r2SCAN+rVV10 gives SrGe2As2 (space group R-3m) an energy above hull of 113 meV/atom, a cohesive energy of 3.72 eV/atom, a states at Fermi level of 0.015 per eV per atom, an unenhanced Sommerfeld coefficient of 0.15 mJ/(mol K²) and a density of 5.37 g/cm³.

r2SCAN gives Ag5Pb2O6 (space group P-31m) an energy above hull of 0.0 meV/atom, a cohesive energy of 3.42 eV/atom, a states at Fermi level of 0.10 per eV per atom, an unenhanced Sommerfeld coefficient of 2.9 mJ/(mol K²), a density of 8.80 g/cm³ and a formation energy with spin-orbit coupling of -0.529 eV/atom. Experimentally, it has a Sommerfeld coefficient of 3.42 mJ/(mol K²) (single crystal, specific heat).

r2SCAN predicts that CaZn2Ga6 (space group P4/mmm) has an energy above hull of 157 meV/atom, a cohesive energy of 2.54 eV/atom, a states at Fermi level of 0.42 per eV per atom, an unenhanced Sommerfeld coefficient of 9.00 mJ/(mol K²) and a density of 5.90 g/cm³.

r2SCAN gives Pt2AlSi (space group P21/m) an energy above hull of 104 meV/atom, a cohesive energy of 5.71 eV/atom, a states at Fermi level of 0.30 per eV per atom, an unenhanced Sommerfeld coefficient of 2.84 mJ/(mol K²), a density of 11.46 g/cm³ and a formation energy with spin-orbit coupling of -0.784 eV/atom.

r2SCAN+rVV10 gives Tl3Mn2HfSe6 (space group C2/m) an energy above hull of 16 meV/atom, a cohesive energy of 3.95 eV/atom, a states at Fermi level of 0.32 per eV per atom, an unenhanced Sommerfeld coefficient of 9.1 mJ/(mol K²), a density of 7.73 g/cm³ and a formation energy with spin-orbit coupling of -0.845 eV/atom.

r2SCAN predicts that Sr2Pd4Ge3Si (space group P-4m2) has an energy above hull of 33 meV/atom, a cohesive energy of 4.34 eV/atom, a states at Fermi level of 0.44 per eV per atom, an unenhanced Sommerfeld coefficient of 10.4 mJ/(mol K²) and a density of 7.22 g/cm³.

r2SCAN gives Ba2Pt4In3Bi (space group P-4m2) an energy above hull of 36 meV/atom, a cohesive energy of 4.40 eV/atom, a states at Fermi level of 0.36 per eV per atom, an unenhanced Sommerfeld coefficient of 8.6 mJ/(mol K²), a density of 10.69 g/cm³ and a formation energy with spin-orbit coupling of -0.721 eV/atom.

r2SCAN gives La2Ir3Sn5 (space group Cmc21) an energy above hull of 0.0 meV/atom, a cohesive energy of 5.25 eV/atom, a states at Fermi level of 0.53 per eV per atom, an unenhanced Sommerfeld coefficient of 12.5 mJ/(mol K²), a density of 10.78 g/cm³ and a formation energy with spin-orbit coupling of -0.685 eV/atom.

r2SCAN gives TiV12Mo6 (space group P-1) an energy above hull of 26 meV/atom, a cohesive energy of 5.05 eV/atom, a states at Fermi level of 1.05 per eV per atom, an unenhanced Sommerfeld coefficient of 46.9 mJ/(mol K²) and a density of 7.63 g/cm³.

r2SCAN gives Sc8Sn (space group I4/mmm) an energy above hull of 66 meV/atom, a cohesive energy of 4.10 eV/atom, a states at Fermi level of 1.19 per eV per atom, an unenhanced Sommerfeld coefficient of 25.29 mJ/(mol K²), a density of 3.64 g/cm³ and a formation energy with spin-orbit coupling of -0.161 eV/atom.

r2SCAN gives YNi2Sn (space group Pmma) an energy above hull of 38 meV/atom, a cohesive energy of 4.68 eV/atom, a states at Fermi level of 0.59 per eV per atom, an unenhanced Sommerfeld coefficient of 5.52 mJ/(mol K²), a density of 7.56 g/cm³ and a formation energy with spin-orbit coupling of -0.505 eV/atom.

r2SCAN gives SrGa4Sn4 (space group P42/nmc) an energy above hull of 166 meV/atom, a cohesive energy of 3.01 eV/atom, a states at Fermi level of 0.32 per eV per atom, an unenhanced Sommerfeld coefficient of 6.75 mJ/(mol K²), a density of 6.25 g/cm³ and a formation energy with spin-orbit coupling of -0.098 eV/atom.